DFT-LDA predicts that Mo2Rh [I4/mmm] has a unit cell volume of 86.86 Å³ and a number of atoms in the cell of 6. DFT (r2SCAN) gives TiVN2 [R-3m] a unit cell volume (hexagonal axes, 12 atoms) of 111.4 Å³. DFT-LDA predicts that Ta2NbRu [P4/mmm] has a unit cell volume (4 atoms) of 64.15 Å³. hybrid DFT (HSE06) predicts that Sr3La4O9 [R3] has a unit cell volume (hexagonal axes, 48 atoms) of 889.2 Å³ and a volume per atom of 18.52 Å³.